We ran r2SCAN meta-GGA on SnSi3O8 (C2) and found that its average distance d_avg from Si to the 4 nearest atoms is 1.617 Å.